| Crystal | Space group | System | Method | Result |
|---|---|---|---|---|
| ilmenite-type MgSnO3 | R-3 | - | a fit to the RPA's screening (on r²SCAN's bands) | inverse range of the screening 1.44 Å⁻¹ |
| RuVTa6 | I4/mmm | - | r2SCAN meta-GGA | volume 17 Å³/atom |
| AuPdAgF6 | P42nm | - | r2SCAN meta-GGA | gap slope with pressure -9.4 meV/GPa; theoretical gap slope with log volume 0.57 eV; theoretical least direct gap slope with log volume 0.73 eV; hydrostatic bulk modulus 60.6 GPa |
| buetschliite (K2CaC2O6) | - | - | r2SCAN meta-GGA | vibrational free energy (50 K) 90 meV/atom; vibrational free energy (100 K) 88 meV/atom; vibrational free energy (200 K) 77 meV/atom; vibrational free energy (298 K) 58 meV/atom; vibrational free energy (600 K) -31 meV/atom; vibrational free energy (1000 K) -201 meV/atom |
| Ba4Pb2Ga3Ta3O18 | Imm2 | (211) surface | r2SCAN meta-GGA | surface energy 1.1 J/m2 |
| AgAuS4 | P2/c | - | r2SCAN meta-GGA | formation energy -0.1 eV/atom |
| Sn6Te4Se | C2 | - | DFT (PBEsol) | density of states within about 0.4 eV of the Fermi level 0.382 states/eV per atom |
| Ca5Sb2Te2 | Cmce | - | r²SCAN+rVV10 shifted to the HSE06 gap | refractive index at 589 nm (along a) 3.20; refractive index at 589 nm (along b) 3.68; refractive index at 589 nm (along c) 3.60 |
| V12Ge3Si | Pmmm | - | r2SCAN meta-GGA | plasma frequency 2.99 eV; rms Fermi velocity 1.95 ×10⁵ m/s; resistivity times mean free path 11.7 ×10⁻¹⁶ Ω m²; lowest plasma frequency 2.95 eV; highest plasma frequency 3.02 eV; resistivity times mean free path along best axis 11.6 ×10⁻¹⁶ Ω m² |
| FeCu4La4BaO13 (100) surface | P4/m | terminated by half a layer of Ba over CuO | r2SCAN meta-GGA | moment within spheres of topmost atoms (Fe) 3.51 μB |
| Cu3Ni2Sr | P6/mmm | - | r2SCAN meta-GGA | shear modulus 47.8 GPa; Young's modulus 125 GPa; Poisson ratio 0.31; density 7.38 g/cm³; hydrostatic bulk modulus 107 GPa; universal anisotropy index 0.35 |
| SrZn(OH)4·H2O | P-1 | - | r2SCAN meta-GGA | hole mass (at 36° from the normal to the bc plane) 4.2 m_e; hole mass (at 39° from the normal to the ab plane) 6.8 m_e; hole mass (at 28° from a) 9.0 m_e |